First-principles data

r2SCAN's bands fitted to HSE06's (with spin-orbit coupling) run on monoclinic Cs4P2Se9 (C2/c) finished: HSE06 band gap of the underlying bands, including spin–orbit coupling = 2.42 eV
r2SCAN's bands fitted to HSE06's (with spin-orbit coupling) run on stannite Ag2ZnSnS4 finished: HSE06 band gap of the underlying bands, including spin–orbit coupling = 1.35 eV
r2SCAN's bands fitted to HSE06's (with spin-orbit coupling) run on tetragonal Ag2ZnSiTe4 (I-4), temperature: 600, bands: hse06, carriers: holes, doping: 19 finished: HSE06 band gap of the underlying bands, including spin–orbit coupling = 1.37 eV
r2SCAN's bands fitted to HSE06's (with spin-orbit coupling) run on tetragonal Ga2SiTe (I-42d), temperature: 600, bands: hse06, carriers: holes, doping: 19 finished: HSE06 band gap of the underlying bands, including spin–orbit coupling = 1.24 eV
r2SCAN's bands fitted to HSE06's (with spin-orbit coupling) run on rhombohedral ordered Ge0.8Si0.2Te (R3m), temperature: 600, bands: hse06, carriers: electrons, doping: 19 finished: HSE06 band gap of the underlying bands, including spin–orbit coupling = 0.46 eV
r2SCAN's bands fitted to HSE06's (with spin-orbit coupling) run on Sr2ZnGe2O7 (P-421m) finished: HSE06 band gap of the underlying bands, including spin–orbit coupling = 5.04 eV
r2SCAN's bands fitted to HSE06's (with spin-orbit coupling) run on trigonal ZrSe2 (P-3m1), temperature: 300, bands: hse06, carriers: electrons, doping: 19 finished: HSE06 band gap of the underlying bands, including spin–orbit coupling = 0.42 eV
r2SCAN's bands fitted to HSE06's (with spin-orbit coupling) run on AgAl5Te8 (P-42m) finished: HSE06 band gap of the underlying bands, including spin–orbit coupling = 1.63 eV